Calculated properties

Zr2Co3Ir [R-3m], interstitial H by r2SCAN meta-GGA → binding energy of one added H atom -0.01 eV, volume that one added H atom takes up 2.4 Å³, change of the cell's net moment with one H atom added -0.17 μB, net moment lost on adding one H atom 0.17 μB
CrLiTe₂ [R-3m], hydrogen in an interstitial position by r2SCAN+rVV10 → binding energy of one added H atom -1.31 eV, volume that one added H atom takes up 1.7 Å³, change of the cell's net moment with one H atom added 1 μB